Computed values

At the HSE06 level, tetragonal ZnCu2Ba2O2Se2 (space group I4/mmm) shows a unit-cell volume (18 atoms) of 333.9 Å³. According to r²SCAN+D3(BJ)-ATM, orthorhombic C2H6IP (space group Pbca) has a unit-cell volume (Z = 8) of 1093 Å³. At the r2SCAN level, Sc3Rh4Al (space group P4/mmm) shows a unit-cell volume of 125.2 Å³, a number of atoms in the cell of 8 and a volume per atom of 15.65 Å³. At the r2SCAN level, orthorhombic Sr-Pd-Al compound SrPd2Al3 (space group Cmcm) shows a unit-cell volume of 466.6 Å³ and a number of atoms in the cell of 24. At the HSE06 level, kyanite (Al2SiO5) (space group P-1) shows a unit-cell volume (32 atoms) of 293.4 Å³. At the PBE level, Cd6S5Se (space group P-3m1) shows a unit-cell volume of 253.3 Å³ and a number of atoms in the cell of 12. At the r2SCAN level, tetragonal Zr-V-Sn compound ZrVSn (space group P4/nmm) shows a unit-cell volume of 117.2 Å³ and a number of atoms in the cell of 6. At the r2SCAN level, orthorhombic WTiRbO5F (space group Ima2) shows a unit-cell volume (Z = 4) of 541.8 Å³ and a volume per atom of 15.05 Å³.